DFT results

| compound | space group | system | method | remark | result |
|---|---|---|---|---|---|
| cotunnite-type europium(II) chloride | - | - | r2SCAN+rVV10 | - | elastic constant (C44) 12.6 GPa; elastic constant (C55) 16.1 GPa; elastic constant (C66) 28.0 GPa |
| Cu2HfTe3 | C2/m | aluminum-on-hafnium substitution (Al_Hf), in the growth environment that most promotes this defect | r2SCAN with HSE06 band edges | - | formation energy with Fermi level at valence band top (charge 0) 0.77 eV; formation energy with Fermi level at valence band top (charge -1) 0.79 eV |
| ordered W0.875Mo0.125 | R-3m | (11-20) surface plane | r²SCAN | - | surface energy 3.46 J/m2 |
| Sr2CaZn | P4mm | - | SevenNet-0 (machine-learned potential) | - | bulk modulus 18 GPa |
| W2MoVTe8 | P3m1 | +1.5% biaxial strain in the (0001) plane, other dimensions held | MS0 | - | largest spin moment on one atom 1.190 μB |
| NbCr2C2 | R-3m | +1.5% uniaxial strain along [1-100] | PBEsol | - | lowest optical phonon at the zone centre (negative if imaginary) 145.4 cm⁻¹ |
| KCoNpN3 | P-1 | - | r²SCAN | - | calculated band gap 0.11 eV |
| Bi3AsTe6 | R3m | - | r2SCAN+rVV10 | - | highest mode slope 3.2 cm-1/GPa; highest mode Gruneisen parameter 0.51; least Gruneisen parameter of modes from 50 cm-1 0.1; bulk modulus 28 GPa |
| CaPdTe | P63mc | - | r²SCAN | - | bulk over shear modulus 2.64; longitudinal sound speed 3.73 km/s; transverse sound speed 1.87 km/s; mean sound speed 2.10 km/s; Debye temperature 216 K; minimum lattice thermal conductivity 0.50 W/(m K) |
| Sm4(HO2)(SeO3)4(OH)3·4H2O | P1 | - | r2SCAN+rVV10 | - | hole self-trapping energy 1.27 eV; depth of the self-trapped hole's level 2.86 eV |
| 2H-WS2 | P63/mmc | Mo on W's site next to a vacancy of W | HSE06 | shallow levels aren't counted | highest stable charge 0 e |
| Na2CuAs | Cmcm | - | SCAN+rVV10 | - | calculated widest gap near the Fermi level 0.835 eV; calculated gap between filled and empty levels 0.835 eV |
| YWN3 | Pmc2_1 | - | rev-vdW-DF2 | doubtful: it includes the strain energy of another functional's geometry | formation energy -1.13 eV/atom |
| Hf2GeC MAX phase | - | - | r²SCAN | - | formation energy -0.90 eV/atom |
| FeSeS | P2_1/c | - | r²SCAN | - | elastic constant (C11) 305 GPa; elastic constant (C12) 40.3 GPa; elastic constant (C13) 58.8 GPa; elastic constant (C22) 355 GPa; elastic constant (C23) 38.6 GPa; elastic constant (C33) 309 GPa |
| Si(110)–YPt3 interface | - | - | r²SCAN | - | interface energy -0.83 J/m² |
| CsLi2P | Pmmn | - | PET-OMat-S (machine-learned potential) | - | lowest optical phonon at the zone centre (negative if imaginary) 38.23 cm⁻¹ |
| C6H12Bi2O8 | P-1 | - | HSE06+D3 | - | density 3.124 g/cm³; mean distance to the nearest neighbour 1.195 Å; lattice constant a 5.016 Å; lattice constant b 7.136 Å; lattice constant c 10.42 Å; mean distance from the Bi site to its first shell of neighbours 1.790 Å |
| RbNaThCl6 | P-31c | - | r2SCAN+rVV10 | has imaginary modes | most imaginary phonon frequency -11 cm-1; highest phonon frequency 297 cm-1; highest longitudinal phonon frequency at gamma 297 cm-1 |
| LuScS2 | P-3m1 | - | PET-OMat-S (machine-learned potential) | - | shear modulus (Hill average) 52.45 GPa; Young's modulus (Hill average) 133.9 GPa; elastic constant C11 150.8 GPa; elastic constant C12 63.80 GPa; elastic constant C13 79.44 GPa; elastic constant C33 151.8 GPa |
| ordered HfS0.5Se1.5 | P-3m1 | - | r²SCAN | - | hole mass (harmonic mean over directions) 0.285 m_e |
| BiAuTe2 | R-3m | - | BLYP | doubtful | hole mass (harmonic mean over directions) 0.716 m_e |
| Mg2PdNi | P4/mmm | - | PBEsol | doubtful | mean Fermi velocity 5.824 10⁵ m/s |
| K2Ag2NpS4 | C2/m | - | r2SCAN shifted to the HSE06 gap | - | refractive index at long wavelengths 2.34; electronic permittivity 5.48; refractive index at 589 nm 2.62; birefringence at long wavelengths 0.257; birefringence at 589 nm 0.569; onset of direct absorption at 1 per μm 2.07 eV |